double perovskite Sr2ScTaO6 (#14), Li_Sr by HSE -> transition level above valence band (+1/-1) 0.80 eV, transition level below conduction band (+1/-1) 4.30 eV